First-principles data

Within DFT (r2SCAN), orthorhombic Dy-Hg-Sn compound Dy2Hg3Sn3 in Pmmm is found to have a ρph(300 K) along the best-conducting direction (r2SCAN) of 25.81 micro-ohm cm.